Calculated properties

SrSc3As3 (space group P4/mmm) by r²SCAN → crystal density 4.25 g/cm³, energy above the convex hull of competing phases 56 meV/atom, cohesive energy Ec 4.57 eV/atom, D(EF) 0.16 per eV per atom